| Crystal | Space group | System | Method | CBM depth below vacuum [eV] |
|---|---|---|---|---|
| PtS | P42/m | (001) surface, ending in half a plane of Pt over 2 S, from the bulk band edges | DFT-r2SCAN | 5.56 |
| YCo3O6 | C2/m | (010) slab, top layer CoO2, then YCoO2, from the bulk band edges | DFT-HSE06 | 3.13 |